First-principles data

Compound; Space group; Theory; Result
CsSbSTe; R3m, no. 160; GGA-PBEsol; E_form -0.61 eV per atom
Zr3Ni4Ge2Si2; Immm, no. 71; r²SCAN; calculated energy band gap 0.00 eV